First-principles data

r2SCAN run on La2Mg4FeCu [Amm2] finished: magnetic moment = 1.95 μB per formula unit